Simulation summary

Task: estimate the r²SCAN result for LaPt4Si2 (P42/mnm, no. 136).
Answer: unit cell volume (Z = 2) 239.0 Å³

Q: What does PET-OMat-S (machine-learned potential) give for FePt2Ni (P4/mmm, no. 123)?
A: The unit cell volume (Z = 1) is 54.55 Å³.

Q: What does GGA-PBEsol give for ordered WGe0.5Si1.5 (Cmmm, no. 65)?
A: The unit cell volume is 329.9 Å³ and the number of atoms in the cell is 24.

Q: What does r2SCANh give for MnCl (R-3m)?
A: The unit cell volume (hexagonal axes, Z = 6) is 267.0 Å³.

Task: estimate the r2SCAN+D3(BJ)-ATM result for Rh2Ga2Ge (P-3m1, no. 164).
Answer: unit cell volume 76.83 Å³ and number of atoms in the cell 5

Task: estimate the PET-OMat-S+D3(BJ) (machine-learned potential) result for ZnSe (P3m1).
Answer: unit cell volume (Z = 8) 362.8 Å³ and volume per atom 22.68 Å³

Task: estimate the HSE06+D3 result for C2H3P (Cmc21, no. 36) (remark: doubtful: two programs disagree under rVV10).
Answer: unit cell volume 344.5 Å³, number of formula units Z 4 and volume per atom 14.35 Å³

Q: What does HSE06+D3 give for AuCOBr (Pmmn, no. 59)?
A: The unit cell volume is 217.1 Å³ and the number of atoms in the cell is 8.

Q: What does HISS give for SrMg5 (P6/mmm, no. 191)?
A: The unit cell volume is 169.5 Å³ and the number of formula units Z is 1.

Q: What does r2SCAN+rVV10 give for yttrium nickel borocarbide (YNi2B2C) (I4/mmm, no. 139)?
A: The unit cell volume is 128.0 Å³ and the number of atoms in the cell is 12.

Q: What does r²SCAN give for Sr2CaTeO6 (P21/c)?
A: The unit cell volume is 279.0 Å³ and the number of atoms in the cell is 20.

Task: estimate the LDA result for ThAu2Si2 (I4/mmm, no. 139).
Answer: unit cell volume (10 atoms) 183.7 Å³

Q: What does GGA-PBEsol give for Ti2MoZn3 (P4/mmm, no. 123)?
A: The unit cell volume is 87.15 Å³ and the number of formula units Z is 1.

Q: What does r²SCAN give for Ba2Ag2WTe5 (R-3m, no. 166)?
A: The unit cell volume (hexagonal axes) is 1004 Å³ and the number of formula units Z is 3.

Q: What does r2SCAN+D3(BJ) give for Hf4Au4InGa3 (P-43m, no. 215)?
A: The unit cell volume is 244.4 Å³ and the number of atoms in the cell is 12.

Task: estimate the r²SCAN result for Pb3SSeTe (P21/m, no. 11).
Answer: unit cell volume 416.3 Å³, number of formula units Z 2 and volume per atom 34.69 Å³